Simulation summary

compound & space group & system & method & index of refraction at λ = 589 nm (if hν is below the direct bandgap) & refractive-index anisotropy Δn at 589 nm (when below the direct energy gap) \\
\hline
GaLiO$_{2}$ & Pna2$_{1}$ & gap: G0W0, wavelength: 589, thickness: 500 & r2SCAN with independent particles and G0W0's gap, at 589 nm & 1.69 & 0.011 \\